Computed values

r2SCAN run on orthorhombic NbMnSi (Pnma) finished: 4d-projected local density of states at the Fermi level per eV per niobium atom = 0.36, 3d-projected local density of states at the Fermi level per eV per manganese atom = 0.42, 3p-projected local density of states at the Fermi level per eV per silicon atom = 0.052
r2SCAN with HSE06 band edges run on monoclinic ordered Mg0.25Zn0.75O (Cm), V_O center, site 2a at 0.31 0 0.3 (remark: further charges may be stable) finished: trap level Et − Ev (2+/0) = 1.72 eV, trap depth Ec − Et (2+/0) = 1.35 eV